We ran HSE06 + spin-orbit coupling on the AlN/Al₀.₈₁₂₅Ga₀.₁₈₇₅N heterojunction (substrate: Al₀.₈₁₂₅Ga₀.₁₈₇₅N(0001)) (remark: this method failed a lab check: barrier for holes) and found that its hole barrier from the first layer into the second layer is -0.080 eV. We ran a dielectric-dependent hybrid + spin-orbit coupling on the Ca₀.₅Pb₀.₅Hf₀.₅Ti₀.₅O₃/BaZr₀.₂₅Ti₀.₇₅O₃ heterojunction (substrate: Ca₀.₅Pb₀.₅Hf₀.₅Ti₀.₅O₃(001)) and found that its hole barrier from the first layer into the second layer is 1.133 eV, its calculated bandgap of the first layer is 3.176 eV and its calculated bandgap of the second layer is 3.473 eV. When the β-Ga₂O₃/β-AlGaO₃ heterojunction (substrate: β-AlIn₀.₂₅Ga₀.₇₅O₃(−201)) is calculated with a dielectric-dependent hybrid + spin-orbit coupling (remark: this method failed a lab check: barrier for holes), the hole barrier from the first layer into the second layer is 0.164 eV. When BaHf0.5Ti0.5O3/PbHfO3 on BaHf0.5Ti0.5O3(001) is calculated with a dielectric-dependent hybrid + spin-orbit coupling, the hole barrier from the first layer into the second layer is -0.773 eV, the calculated bandgap of the first layer is 4.217 eV and the calculated bandgap of the second layer is 3.584 eV. When the β-Al₀.₇₅In₀.₅Ga₀.₇₅O₃/β-Al₀.₅Ga₁.₅O₃ heterojunction (substrate: β-Al₀.₅Ga₁.₅O₃(001)) is calculated with a dielectric-dependent hybrid + spin-orbit coupling (remark: this method failed a lab check: barrier for holes), the hole barrier from the first layer into the second layer is 0.167 eV. When AlAs0.875P0.125/In0.4375Al0.5625P on GaAs(001) is calculated with HSE06 + spin-orbit coupling, the hole barrier from the first layer into the second layer is 0.200 eV, the calculated bandgap of the first layer is 1.974 eV and the calculated bandgap of the second layer is 2.177 eV. When the ZnSe₀.₈₁₂₅Te₀.₁₈₇₅/In₀.₀₆₂₅Al₀.₄₃₇₅Ga₀.₅P₀.₇₅Sb₀.₂₅ heterojunction (substrate: Ge(110)) is calculated with HSE06 + spin-orbit coupling, the hole barrier from the first layer into the second layer is -0.502 eV, the calculated bandgap of the first layer is 2.020 eV and the calculated bandgap of the second layer is 1.618 eV. When Ba0.5Sr0.5HfO3/YLuO3 on Ba0.5Sr0.5HfO3(001) is calculated with a dielectric-dependent hybrid + spin-orbit coupling, the hole barrier from the first layer into the second layer is -0.695 eV, the calculated bandgap of the first layer is 6.000 eV and the calculated bandgap of the second layer is 6.218 eV.